Computed values

hexagonal barium nickel phosphide BaNiP [P6_3/mmc, no. 194] | DFT-r2SCAN | net magnetic moment 0.00 μB per formula unit
BaNb2O6 [Pmma] | DFT-r2SCAN | net magnetic moment 0.00 μB per formula unit
trigonal TeSe [P3_121, no. 152] | r²SCAN+rVV10 | net magnetic moment 0.00 μB per formula unit
orthorhombic ZnGaPS [Pmm2, no. 25] | HSE06+D3 | net magnetic moment 0.00 μB per formula unit
B2 PdCu [Pm-3m, no. 221] | DFT-r2SCAN | net magnetic moment 0.00 μB per formula unit
Rh5Be4Ge [P4/nmm] | DFT-r2SCAN | net magnetic moment 0.00 μB per formula unit
trigonal silver aluminum sulfide AgAlS2 [P3m1, no. 156] | DFT-r2SCAN | net magnetic moment 0.00 μB per formula unit
hexagonal La2Th3Si3C [P6_3/mcm, no. 193] | r²SCAN+rVV10 (remark: the magnetic order is undecided) | net magnetic moment 0.49 μB per formula unit
trigonal Hf2NS2 [P-3m1, no. 164] | r²SCAN+rVV10 | net magnetic moment 0.00 μB per formula unit
Sr2NbO4 [I4/mmm] | DFT-r2SCAN | net magnetic moment 0.00 μB per formula unit
cubic sodium uranium oxide NaUO3 [Pm-3m, no. 221] | PBEsol+SOC (remark: another spin order may be lower) | net magnetic moment 0.78 μB per formula unit
monoclinic GdNbSiN4 [C2/c, no. 15] | r²SCAN+rVV10 | net magnetic moment 0.00 μB per formula unit